When SnGe2 [Pnnm, #58] is calculated with DFT (PBEsol), the unit cell volume (Z = 2) is 137.7 Å³. We ran hybrid DFT (HSE06) on Hf2ZnIn [P4/mmm] and found that its unit cell volume is 79.29 Å³ and its number of atoms in the cell is 4. When zinc-blende CdTe [F-43m] is calculated with PET-OMAD-S+D3(BJ) (machine-learned potential), the unit cell volume is 263.7 Å³ and the number of formula units Z is 4. We ran DFT (r2SCAN) on Pt3Hg [Pm-3m, #221] and found that its unit cell volume (4 atoms) is 65.92 Å³ and its volume per atom is 16.48 Å³.